Calculated properties

Formula  Symmetry  Functional  Result
I3 Pb1 Rb1  Pnma  r2SCAN+rVV10  K/μ 2.19; longitudinal wave speed cL 2.26 km/s; speed of sound (transverse waves) 1.20 km/s; average elastic wave velocity vm 1.34 km/s; Debye temperature TD 115 K; minimum phonon thermal conductivity 0.21 W/m-K
Cu1 Rh1 Ta2  P4/mmm  PBEsol  lowest zone-center optical phonon frequency (negative if imaginary) 101.6 1/cm; phonon contribution to the basal-plane electrical resistivity at room temperature 27.10 μΩ·cm; ρph(300 K) along c 32.13 μΩ·cm; λ 0.979; electronic mean free path at room temperature 2.766 nm